Simulation summary

1. ordered Hf$_{0.5}$Zr$_{0.5}$Zn$_{3}$ in P-6m2, hexagonal: r2SCAN minimum Zn–Zn interatomic distance 2.68 angstrom, Hf–Zn nearest-neighbor distance 2.79 angstrom, Zr–Zn nearest-neighbor distance 2.80 angstrom
2. Zr$_{4}$YN$_{6}$ in Cmcm, orthorhombic: r2SCAN Im ε$_{inter}$ at ħω = 3 eV 3.2, Im ε$_{inter}$ at ħω = 5 eV 7.9